Computed values

DFT-r2SCAN predicts that Ni6GaGe2Sb in P3m1 has a cell volume V (10 atoms) of 133.1 Å³ and a volume per atom of 13.31 Å³.

DFT-PBE predicts that B2 NiMn in Pm-3m has a cell volume V (2 atoms) of 25.21 Å³.